First-principles data

Formula & Symmetry & System & Functional & Remark & Result \\
\hline
InP(110) deposited on HfS$_3$(001) & - & - & r2SCAN+rVV10 with HSE06 band edges & - & valence offset (film less substrate) 1.12 eV; conduction offset (film less substrate) 0.568 eV \\
rhombohedral Ba-Rh-Sn compound Ba$_2$RhSn & R3m & - & r2SCAN+rVV10 & - & plasma frequency 2.29 eV; rms Fermi velocity 3.11 ×10⁵ m/s; resistivity times mean free path 33.9 ×10⁻¹⁶ Ω m²; lowest plasma frequency 0.94 eV; highest plasma frequency 2.73 eV; resistivity times mean free path along best axis 25.1 ×10⁻¹⁶ Ω m² \\
orthorhombic Zr-Ir-Zn compound Zr$_2$IrZn & Amm2 & - & r2SCAN meta-GGA & - & field gradient Vzz (Zn) 4.74 ×10²¹ V/m²; field gradient's asymmetry (Zn) 0.48; quadrupole coupling size (Zn) 14.0 MHz; highest NQR line (Zn) 4.02 MHz \\
ZrTi3As4 & P3m1 & - & r2SCAN meta-GGA & - & plasma frequency 2.49 eV; rms Fermi velocity 3.09 ×10⁵ m/s; resistivity times mean free path 26.0 ×10⁻¹⁶ Ω m²; lowest plasma frequency 1.90 eV; highest plasma frequency 2.74 eV; resistivity times mean free path along best axis 22.5 ×10⁻¹⁶ Ω m² \\
tetragonal mercury indium gallium selenide HgInGaSe$_4$ & I$\bar{4}$ & - & r2SCAN+rVV10 shifted to the HSE06 gap & - & refractive index at long wavelengths 2.75; electronic permittivity 7.58; refractive index at 589 nm 3.09; birefringence at long wavelengths 0.070; birefringence at 589 nm 0.068; onset of direct absorption at 1 per μm 1.72 eV \\
In$_{0.5}$Ga$_{0.5}$As$_{0.5625}$Sb$_{0.4375}$–In$_x$Ga$_{1-x}$Sb (x = 0.0625) heterointerface, pseudomorphic on GaSb(001) & - & - & HSE06 + SOC & - & electron barrier from the first layer into the second 0.523 eV; hole barrier from the first layer into the second -0.264 eV; calculated first layer's gap 0.241 eV; calculated second layer's gap 0.499 eV \\
hexagonal Ce$_2$HSe$_2$F & P$\bar{6}$m2 & - & r2SCAN meta-GGA & - & volume 19.9 Å³/atom \\
Si2N2O & Cmc21 & P on Si's site next to interstitial H & HSE06 hybrid DFT & P_Si–H_i(+2) is lower with its parts further apart & net spin moment (charge +2) 0 μB \\